Calculations on triclinic Li$_2$C$_6$H$_4$O$_8$S$_2$·2H$_2$O (P$\bar{1}$, triclinic) with r2SCAN+rVV10 yield a valence band DOS mass of 12 m0, an effective density of states in the valence band at 300 K of 1e+21 cm^-3 and an energy separation ΔE to the next valence band of 1.08 eV.
Calculations on monoclinic SnInS$_2$Br (P2$_1$/m, monoclinic) with r2SCAN+rVV10 yield a valence band DOS mass of 3.6 m0, an effective density of states in the valence band at 300 K of 1.7e+20 cm^-3 and an energy separation ΔE to the next valence band of 0.00 eV.
With r2SCAN+rVV10, we obtain for C14H10Br2Cu2N4 (P21/c) a valence band DOS mass of 12 m0, an effective density of states in the valence band at 300 K of 1e+21 cm^-3 and an energy separation ΔE to the next valence band of 0.00 eV.
With r2SCAN+rVV10, we obtain for monoclinic Hf$_2$Se$_3$S$_3$ (Pm, monoclinic) a valence band DOS mass of 1.2 m0, an effective density of states in the valence band at 300 K of 3.2e+19 cm^-3 and an energy separation ΔE to the next valence band of 0.21 eV.
With r2SCAN+rVV10, we obtain for monoclinic NaIBr$_4$ (C2/c, monoclinic) a valence band DOS mass of 11 m0, an effective density of states in the valence band at 300 K of 9.8e+20 cm^-3 and an energy separation ΔE to the next valence band of 0.00 eV.
Calculations on monoclinic NiCu$_3$Cl$_8$ (C2/m, monoclinic) with r2SCAN+U+rVV10 yield a valence band DOS mass of 5.3 m0, an effective density of states in the valence band at 300 K of 3.1e+20 cm^-3 and a VB1–VB2 splitting in the spin channel of the VBM of 0.04 eV.
With r2SCAN+rVV10, we obtain for orthorhombic Sc$_2$S$_2$ICl (Pmm2, orthorhombic) a valence band DOS mass of 1.2 m0, an effective density of states in the valence band at 300 K of 3.2e+19 cm^-3 and an energy separation ΔE to the next valence band of 0.38 eV.
With r2SCAN+rVV10, we obtain for monoclinic C$_5$H$_3$ClCuNS (P2$_1$/c, monoclinic) a valence band DOS mass of 7.0 m0, an effective density of states in the valence band at 300 K of 4.7e+20 cm^-3 and an energy separation ΔE to the next valence band of 0.07 eV.
Calculations on orthorhombic PaInSe$_3$ (Cmcm, orthorhombic) with r2SCAN+rVV10 yield a valence band DOS mass of 1.3 m0, an effective density of states in the valence band at 300 K of 3.6e+19 cm^-3 and an energy separation ΔE to the next valence band of 0.13 eV.